DFT results

At the r2SCAN level, paraelectric BaAl2O4 (remark: without LO-TO splitting) shows a highest zone-center phonon frequency of 970 cm⁻¹.
At the LDA level, MgCePd2P2 (P-3m1) shows a volume of 16.5 Å³ per atom.